Calculated properties

Compound	Method	Unit-cell volume (4 atoms) [Å³]	Volume per atom [Å³]
face-centered cubic Mo	PBE	63.95	15.99